DFT results

At the r2SCAN+rVV10 level, a (111)-oriented rocksalt tin telluride surface [Fm3̄m, #225] (outermost layer half a layer of Sn, subsurface Te) shows a mean in-plane tensile surface stress of 0.3 N/m.
According to r²SCAN, BaZn₂ intermetallic [C2/c, #15] (remark: metallic, and in good metals electrons carry most of the heat) has a Wiedemann–Franz electronic thermal conductivity at 300 K of 9.5 W/mK, a B/G ratio of 3.44, a vl of 2.75 km/s, a speed of sound (transverse waves) of 1.26 km/s, an average elastic wave velocity vm of 1.42 km/s, a Debye characteristic temperature of 143 K and a minimum lattice contribution to the thermal conductivity of 0.34 W/mK.
According to optPBE-vdW, a (112̄0)-oriented SnSi₃C surface [R3m, #160] (5.5 Å slab) has a work function φ of 4.7 eV.
At the r²SCAN level, Zn3MnSe4 [I-42m] (at 600 K) shows a phononic part of the thermal conductivity for heat flow along the crystallographic a axis of 5.6 W/mK, a b-axis lattice thermal conductivity of 5.6 W/mK and a c-axis phonon thermal conductivity kph of 5.6 W/mK.
At the r2SCAN+rVV10 level, K₂Sr₃Br₈ (potassium strontium bromide) [C2/m, #12] shows a first-neighbor distance r(Sr–Br) of 3.00 Å and a first-neighbor distance r(K–Br) of 3.25 Å.
At the r2SCAN+rVV10 level, C₁₆H₁₇N [P2₁, #4] shows a mean net atomic charge of C from Bader analysis of 0.02 e, a mean net atomic charge of H from Bader analysis of 0.04 e and a mean net atomic charge of N from Bader analysis of -1.03 e.
According to r2SCAN+rVV10, K2AgBr4 [P4/mmm] has a ΔEf of -1.3 eV per atom.
At the r2SCAN+U and HSE06 level, FeTiF6 [P-1] shows a wavenumber of the highest-lying longitudinal polar phonon of 718 cm^-1.
According to r²SCAN, Ti₄V₂Al₃C₃ (titanium vanadium aluminum carbide) [C2/c, #15] has a mean imaginary part of the interband dielectric function from 800 to 2500 nm of 27.
At the r2SCAN+rVV10 level, Bi₂IrO₅ (bismuth iridium oxide) [C2/c, #15] shows a volumetric mass density of 10.62 g/cm3, a signed distance to the hull of all other phases (positive above) of 34 meV per atom, an E_coh per atom of 4.55 eV per atom and a DOS at EF of 0.20 per eV per atom.
According to r²SCAN, BaPtGa₃ intermetallic [Cmcm, #63] has a cell volume per atom of 22 Å³ per atom.
According to r²SCAN, magnesium metaborate (MgB₂O₄) [Pbcn, #60] has a ΔEf of -2.7 eV per atom.
According to r²SCAN, Co₂HfIn intermetallic [P4/mmm, #123] has a reflectance (λ = 450 nm) of 51 %, a reflectance (λ = 550 nm) of 50 %, a reflectance (λ = 633 nm) of 49 % and a reflectance (λ = 650 nm) of 48 %.
According to r²SCAN, La₂Ni₂Sn intermetallic [P4/mbm, #127] has a stiffness coefficient c11 of 84.0 GPa, a stiffness coefficient c12 of 61.2 GPa, a stiffness coefficient c13 of 61.3 GPa, a stiffness coefficient c33 of 104 GPa, a stiffness coefficient c44 of 37.9 GPa and a stiffness coefficient c66 of 35.4 GPa.
According to r2SCAN+U, Li₄V₃(CO₃)₆ [P1̄, #2] has a magnetization of 0.27 T and a Fermi-level spin polarization of 100 %.
According to r2SCAN+SOC, a neutral He interstitial in YLuS3 [Cmcm] (30-atom cell, from the pure elements) (remark: doubtful: it includes the strain energy of another functional's geometry) has a formation energy E_f of 1.3 eV.
According to r²SCAN, BaZnZr₂N₄ (barium zinc zirconium nitride) [Cmcm, #63] has an average Bader volume per Ba atom of 21.5 Å³, an average Bader volume per Zn atom of 9.4 Å³, an average Bader volume per Zr atom of 11.3 Å³ and an average Bader volume per N atom of 14.4 Å³.
According to r2SCAN+rVV10, Rb2HgTeO4 [I-4] has a ΔE_hull of 154 meV per atom, an E_coh per atom of 3.26 eV per atom, a volumetric mass density of 4.77 g/cm3 and a ΔHf (incl. SOC) of -1.204 eV per atom.
According to r2SCAN+U+rVV10 and HSE06, MgCr₂F₁₂ (magnesium chromium fluoride) [P1̄, #2] has an ion-clamped dielectric constant of 2.60, a lattice contribution to the permittivity ε_latt of 2.72, a refractive index of 1.61, a Δn of 0.022, a below-gap reflectance of 0.055 and an electronic polarizability αe of 14.6 Å³ per formula unit.
According to r²SCAN, TaNb₁₀ intermetallic [C2/m, #12] has a stiffness coefficient c11 of 251 GPa, a stiffness coefficient c12 of 138 GPa, a stiffness coefficient c13 of 146 GPa, a stiffness coefficient c22 of 254 GPa, a stiffness coefficient c23 of 135 GPa and a stiffness coefficient c33 of 251 GPa.
According to MACE-MPA-0 (machine-learned potential), YbBiO2 [R-3m] has an elastic constant C44 of 27.42 GPa, a Poisson's ratio (Voigt–Reuss–Hill average) of 0.302, a longitudinal sound speed in the polycrystalline material of 3.978 km/s, a transverse elastic wave velocity in the polycrystal of 2.119 km/s and a Debye temperature (elastic) of 267.9 K.
At the r²SCAN level, Mn₉Co₇ intermetallic [Pm3̄m, #221] shows a net magnetic moment μ of 1.9 μB per atom.
At the r²SCAN level, Ba₃CaIr₂O₉ (barium calcium iridium oxide) [P3̄m1, #164] shows an incompressibility of 142 GPa.
At the r²SCAN level, cesium hexafluoroplatinate(IV) (Cs₂PtF₆) [P3̄m1, #164] shows a phonon free energy at 50 K of 43 meV per atom, a phonon free energy at 100 K of 37 meV per atom, a phonon free energy at 200 K of 17 meV per atom, a phonon free energy at 298 K of -12 meV per atom, a phonon free energy at 600 K of -143 meV per atom and a phonon free energy at 1000 K of -375 meV per atom.
At the GGA-PBEsol level, CaV₂PdO₈ (calcium vanadium palladium oxide) [P3̄, #147] (constrained to the BaV₂PdO₈ lattice) shows a lowest zone-center optical phonon frequency (negative if imaginary) of -117.8 cm^-1, an average high-frequency dielectric constant of 5.770, a zero-frequency electronic refractive index (directional average) of 2.402 and an extraordinary minus ordinary refractive index of -0.257.
At the r²SCAN level, MnNiSb₄ (manganese nickel antimonide) [P2/m, #10] shows a manganese 3d density of states at the Fermi energy per eV per manganese atom of 0.44, a nickel 3d density of states at the Fermi energy per eV per nickel atom of 0.36, an antimony 5s density of states at the Fermi energy per eV per antimony atom of 0.040 and an antimony 5p density of states at the Fermi energy per eV per antimony atom of 0.31.
According to r2SCAN+rVV10, Ba₂InSbO [P2₁/m, #11] has a cv at 298 K of 0.225 J g⁻¹ K⁻¹.
At the r²SCAN level, SrNiRhGe2 [P4/nmm] shows an average Bader volume per Sr atom of 17.1 Å³, an average Bader volume per Rh atom of 19.5 Å³, an average Bader volume per Ni atom of 15.9 Å³ and an average Bader volume per Ge atom of 18.3 Å³.
At the GGA-PBEsol level, NbWPt₆ intermetallic [P4/mmm, #123] shows a volumetric mass density of 19.68 g/cm3, an average nearest-neighbour interatomic distance of 2.777 Å, a unit-cell edge length a of 3.939 Å, a length of lattice vector c of 7.868 Å and an average W-site bond length (12 nearest neighbors) of 2.778 Å.
At the r2SCAN+rVV10 with HSE06 band edges level, a H interstitial in Sr₄Se₃S [P4/mmm, #123] shows a (1-/1+) thermodynamic transition level above the valence band edge of 1.83 eV and a (1-/1+) thermodynamic transition level below the conduction band edge of 1.27 eV.
According to r²SCAN, SmZnSb₂ (samarium zinc antimonide) [C222₁, #20] (remark: 4f moments left out) has a net magnetic moment μ of 0.0 μB per atom.
At the r2SCAN + SOC level, p-type conduction in Sn₂GeF₆ [P1̄, #2] shows a S at carrier concentration 1e+18 cm⁻³ and T = 300 K of 644 uV/K, a S at carrier concentration 1e+19 cm⁻³ and T = 300 K of 446 uV/K, a S at carrier concentration 1e+20 cm⁻³ and T = 300 K of 251 uV/K and a S at carrier concentration 1e+21 cm⁻³ and T = 300 K of 77 uV/K.